DFT results

ScHfCo₄ (space group F4̄3m, #216) by PBEsol -> unit-cell volume (24 atoms) 307.7 Å³
Li₂Cd₂NSb (space group R3m, #160) by PET-OMat-S (machine-learned potential) -> conventional cell volume (hexagonal axes) 343.3 Å³, number of formula units Z 3, volume per atom 19.07 Å³
Cr2HgN (space group Pmmn) by PBEsol -> cell volume (Z = 2) 101.4 Å³, volume per atom 12.67 Å³
Fe₂VS₃ (space group C2/c, #15) by r2SCAN -> volume of the conventional unit cell (24 atoms) 363.6 Å³
Ga₂Al₃PBi₄ (space group R3m, #160) by HSE06 -> cell volume (hexagonal axes, 30 atoms) 883.6 Å³
delafossite PdCoO₂ by LAK -> unit-cell volume (hexagonal axes, Z = 3) 130.5 Å³
Mg₂PtH₂ (space group I4/mmm, #139) by r2SCAN -> cell volume V (Z = 2) 122.6 Å³
TiPd7Cu4 (space group P-3m1) by MACE-MPA-0 (machine-learned potential) -> volume of the conventional unit cell (12 atoms) 172.1 Å³
MgBeH₄ (space group C222₁, #20) by r²SCANh -> unit cell volume 247.9 Å³, number of formula units Z 4
Zr2NbWC4 (space group C2/m) by r2SCAN -> volume of the unit cell (16 atoms) 188.5 Å³
NiAg (space group R-3m) by EAM (force field) -> volume of the conventional unit cell (hexagonal axes, Z = 3) 87.31 Å³
AgPbMn₂Cl₈ (space group P1̄, #2) by r²SCAN+U+rVV10 -> cell volume V (Z = 1) 292.0 Å³